Calculated properties

| crystal | symmetry | method | electronic density of states at the Fermi level N(EF) [per eV per atom] |
|---|---|---|---|
| TaPtCu | P-6m2 | r²SCAN | 0.55 |
| Ga2 La3 Si2 | C2/m | r²SCAN | 0.42 |
| Fe13Ga9 | C2/m | r²SCAN | 0.42 |
| C1 S2 Sc4 Se1 | P2/m | r²SCAN | 0.33 |
| Al1 Co5 | Cmmm | r²SCAN | 0.60 |
| LiAcNp2N4 | Cmcm | r²SCAN | 0.099 |
| Sc5 Tl6 | Immm | r²SCAN | 0.51 |
| Au5 Ti1 Zn4 | Pmmm | r²SCAN | 0.35 |